compound	symmetry	case	theory	remark	result	experimental value
Ba6Rh2P	C2/m, monoclinic	-	r2SCAN+rVV10	-	magnetisation 0.014 T	-
K3La2PrS6	C2/m, monoclinic	-	r2SCAN+rVV10	-	electron density of states mass 1.4 m_e; effective density of conduction states at 300 K 4e+19 per cm³; distance to the next conduction band 0.32 eV; hole mass 1.5 m_e; hole density of states mass 2.4 m_e; effective density of valence states at 300 K 9.2e+19 per cm³	-
POBr3	Pnma	-	G0W0 with spin-orbit coupling	-	calculated band gap 6.23 eV	-
ScGe2	I41/amd	-	r2SCAN	-	plasma energy 5.1 eV; root mean square Fermi speed 0.68 ×10⁶ m/s; coupling weighted logarithmic mean phonon energy 17 meV; coupling weighted root mean square phonon energy 20 meV; lambda times mean square phonon energy 200 meV²; phonon energy below which half of lambda lies 17 meV	-
Hg3Zn2Te5	I-4m2	+2.4% uniaxial strain along [001], other dimensions held	PET-OMAD-S+D3(BJ) (machine-learned potential)	-	energy relative to the unstrained cell 3.305 meV/atom; uniaxial stress, positive in tension 1.413 GPa	-
BaPaO3	Pm-3m, cubic	-	r2SCAN	-	electron density of states mass 0.94 m_e; effective density of conduction states at 300 K 2.3e+19 per cm³; distance to the next conduction band of its spin 0.00 eV; hole density of states mass 29 m_e; effective density of valence states at 300 K 3.9e+21 per cm³	-
Cs2Sb2TeS3	P-1	-	r2SCAN+rVV10	-	shear modulus 9 GPa; Young's modulus 23 GPa	-
Sc6RuGe2	P-62m, hexagonal	-	r2SCAN	-	net moment 0.09 μB/atom	-
ZnMnTeO6	P-31c, trigonal	-	r2SCAN+U	-	net moment 0.00 μB/atom	-
K2AgCuTe2	P-6m2	-	HSE06	-	mean electron mass 0.14 m_e	-
Na2CoGeO4	Pmn2_1, orthorhombic	-	r2SCAN+U	-	Neel temperature 2.3 K; mean field temperature 5.2 K; Curie Weiss temperature -4.5 K; magnon bandwidth 0.96 meV; fastest magnon speed 0.79 km/s; slowest magnon speed 0.15 km/s	Na2CoGeO4 (Pc): Néel temperature = 4 K
CuVF3	P4mm, tetragonal	-	r2SCAN+U	-	density 4.06 g/cm³; energy above competing phases 78 meV/atom; states at Fermi level 0.11 per eV per atom	-
kagome Fe3Sn2	R-3m	u: 7.6, double counting: fixed, bands: r2scan, kelvin: 600	r2SCAN+DMFT at 600 K with U = 7.6 eV and a fixed double counting	-	magnetic ions' share of the states at the poorer edge of the gap by DMFT, taken as 0 if there is no gap or a wide band sets it 0.00 %	-
AuSn4(010) on a tetragonal BaTiO3(100) substrate	-	-	r2SCAN+rVV10 with HSE06 band edges	this method failed a lab check: a barrier's change between two metals on one substrate	electron barrier 0.11 eV; hole barrier 3.18 eV	-
Zn2Ge3O8	C2/m, monoclinic	(110) facet, top layer O, then O and Zn	r2SCAN	-	outer atoms move out from slab middle (O) 0.14 Å	-
Na3BiSc2Te6	C2/m, monoclinic	-	r2SCAN+rVV10	-	band centre from the valence band top (filled shells, Te 5s) -10.29 eV; electrons per atom (filled shells, Te 5p) 4.8; band centre from the valence band top (filled shells, Te 5p) -1.82 eV	-